DFT results

Fe3Ir8 (C2/m) was studied in PBEsol+DMFT, where its calculated bandgap equals 0.00 eV.
Within PET-OMAD-S (machine-learned potential), YAgIn5 (#123) (remark: without LO-TO splitting) is found to have a highest phonon wavenumber at q = 0 (without LO–TO splitting) of 166 cm⁻¹.
Within r²SCAN, CdSiN2 (#33) is found to have an energy above the hull (EAH) of 17 meV per atom, an E_coh per atom of 4.56 eV per atom and a density of 5.90 g/cm³.
Within N12, the (11-20) surface of Co3Cu2Al2 (R3m) (5.2 Å film) is found to have a total magnetic moment per atom of 0.64 μB per atom.
ZnIn12Bi3 (P4/mmm) was studied in r²SCAN, where its ħω_p (intraband, unscreened) equals 6.12 eV, its smallest eigenvalue of the unscreened plasma frequency tensor equals 6.07 eV, its lowest volume plasmon energy Ep equals 11.13 eV, its LSPR quality factor −ε′/ε″ (λ = 633 nm) equals 1.3, its solar absorptance αs (opaque) equals 16 % and its light transmittance τv of a 10 nm layer equals 13 %.
The (331) surface of TiNiSb (F-43m) (no spin) was studied in GGA-PBEsol, where its surface energy equals 1.33 J m⁻².
Within HSE, Zr_Bi in epsilon-Bi2O3 is found to have a charge-state transition level (+/0) referenced to the VBM of 3.26 eV and a charge-state transition level (+/0) under the CBM of 0.01 eV.
P-type transport in RuSi2 (#64) was studied in r2SCAN + spin-orbit coupling (remark: The undoped crystal's own electrons and holes change the coefficient by 10 μV/K or more up to 10¹⁸ per cm³ at 900 K, and the second set's often at heavier doping and lower temperature too. Those values hang on the gap, and on giving electrons and holes the same relaxation time. HSE06 gives these bands a gap of 1.13 eV), where its Seebeck coefficient S at T = 600 K and doping concentration 1e+18 cm⁻³ equals 380 μV/K, its Seebeck coefficient S at T = 600 K and doping concentration 1e+19 cm⁻³ equals 197 μV/K, its Seebeck coefficient S at T = 600 K and doping concentration 1e+20 cm⁻³ equals 109 μV/K and its Seebeck coefficient S at T = 600 K and doping concentration 1e+21 cm⁻³ equals 81 μV/K.